First-principles data

1. Immm V3B4(001) on R-3 CaPdF6(01-12): r2SCAN+rVV10 (remark: this method failed a lab check: work of separation) work per unit area to separate the interface into two free surfaces 4.88 J/m²
2. P63/mmc NbSe2(0001) on P63/mmc TiSe(10-10): r2SCAN+rVV10 work per unit area to separate the interface into two free surfaces 0.395 J/m², shortest interatomic distance across the interface 2.87 Å, contact potential across the interface 1.77 eV
3. LiCl(100) (Fm-3m) on a ZnP2(001) (P43212) substrate, coincidence cell 2: r2SCAN+rVV10 work per unit area to separate the interface into two free surfaces 0.255 J/m², shortest interatomic distance across the interface 2.59 Å, interface dipole Δ -0.685 eV
4. HfSiS(001) (P4/nmm) on a Mo(100) (Im-3m) substrate: r2SCAN+rVV10 work per unit area to separate the interface into two free surfaces 2.37 J/m², shortest interatomic distance across the interface 2.34 Å, contact potential across the interface 0.828 eV
5. Pd(001) on Si-ended La2SiO5(010) (X1 oxyorthosilicate structure): r2SCAN+rVV10 (remark: this method failed a lab check: a work of adhesion's change between two substrates) reversible work per unit area to separate the interface into two free surfaces 1.02 J/m², min(W_sep, 2γ_metal) 1.02 J/m², angle of contact 121 °
6. In(110) (I4/mmm) on a BN(110) (F-43m) substrate: r2SCAN+rVV10 (remark: this method failed a lab check: work of separation) work per unit area to separate the interface into two free surfaces 0.397 J/m²
7. HfRu(110) (Pm-3m) on a ZrS2(0001) (P-3m1) substrate: r2SCAN+rVV10 (remark: this method failed a lab check: work of separation) work per unit area to separate the interface into two free surfaces 2.15 J/m²
8. Fm-3m ScAs(100) on C2/c SrGa4O7(110): r2SCAN+rVV10 (remark: this method failed a lab check: work of separation) work per unit area to separate the interface into two free surfaces 1.69 J/m²
9. BAs(110) (F-43m) on a Ca3BiN(110) (Pm-3m) substrate, coincidence cell 3: r2SCAN+rVV10 work per unit area to separate the interface into two free surfaces 0.632 J/m², shortest interatomic distance across the interface 2.85 Å
10. YCrO3(001) (Pnma) on a HgF2(110) (Fm-3m) substrate: r2SCAN+rVV10 work per unit area to separate the interface into two free surfaces 2.38 J/m², shortest interatomic distance across the interface 1.98 Å
11. P4/nmm LaSF(001) on C2/c Ba2ZnO3(001): r2SCAN+rVV10 work per unit area to separate the interface into two free surfaces 0.88 J/m², shortest interatomic distance across the interface 2.19 Å, interface dipole Δ 2.47 eV
12. I4/mmm Ca4Sb2O(001) on Fm-3m Rb2SnCl6(100): r2SCAN+rVV10 work per unit area to separate the interface into two free surfaces 0.19 J/m², shortest interatomic distance across the interface 2.86 Å, interface dipole Δ 0.86 eV
13. Hf(0001) bonded to TiB(101): r2SCAN+rVV10 reversible work per unit area to separate the interface into two free surfaces 4.74 J/m², min(W_sep, 2γ_metal) 4.33 J/m², angle of contact 0 °, interlayer distance at the interface 1.43 Å
14. I4/mmm Gd2BiO2(001) on F-43m ZnS(100): r2SCAN+rVV10 (remark: this method failed a lab check: work of separation) work per unit area to separate the interface into two free surfaces 2.62 J/m²
15. NiAl(110) bonded to ZrSi(210): r2SCAN+rVV10 reversible work per unit area to separate the interface into two free surfaces 2.78 J/m², min(W_sep, 2γ_metal) 2.78 J/m², angle of contact 67 °, interlayer distance at the interface 1.76 Å
16. ScNiSb(110) (F-43m) on a SiB3(010) (Imma) substrate: r2SCAN+rVV10 work per unit area to separate the interface into two free surfaces 2.54 J/m², shortest interatomic distance across the interface 2.13 Å, interface dipole Δ -0.66 eV